DFT results

Q: What does DFT (r2SCAN) give for Sr10O(PO4)6 in P3, trigonal?
A: The unit-cell volume (Z = 1) is 597.4 Å³.

Q: What does hybrid DFT (HSE06) give for LiY7Cu16O32 in P1, triclinic?
A: The volume of the conventional unit cell is 603.7 Å³, the number of formula units Z is 1 and the volume per atom is 10.78 Å³.

Task: estimate the DFT-PBE result for HfPtSi2 in Pmn21, orthorhombic.
Answer: conventional cell volume 125.4 Å³, number of atoms in the cell 8 and volume per atom 15.67 Å³

Q: What does MACE-MPA-0+D3(BJ) (machine-learned potential) give for Sc2InGaO6 in P-3m1, trigonal?
A: The unit cell volume is 123.6 Å³, the number of formula units Z is 1 and the volume per atom is 12.36 Å³.

Task: estimate the DFT (r2SCAN) result for Ba2AgRuO6 in C2/m.
Answer: conventional cell volume 575.2 Å³, number of atoms in the cell 40 and volume per atom 14.38 Å³

Task: estimate the r2SCAN+SOC result for RbCd4P2As in P4/mmm, tetragonal.
Answer: unit-cell volume 209.7 Å³ and number of formula units Z 1

Q: What does revPBE give for GaBSb2 in P3m1, trigonal?
A: The unit cell volume (Z = 1) is 99.13 Å³.

Q: What does TM give for TaNiGa2 in P4/mmm?
A: The volume of the unit cell (Z = 1) is 56.37 Å³.